Calculated properties

r²SCAN gives a dilute solid solution of manganese in Ce2PtIn8 in P4/mmm (remark: it replaces Pt) a heat of solution at saturation of 0.07 eV, a change of volume of 3.9 Å³ per solute atom and a solute moment of 3.5 μB.
r²SCAN gives a dilute Fe solute in Ti7TaC8 in Fm-3m (remark: it replaces Ta) a heat of solution at saturation of 2.07 eV, a change of volume of -5.2 Å³ per solute atom and a solute moment of 2.2 μB.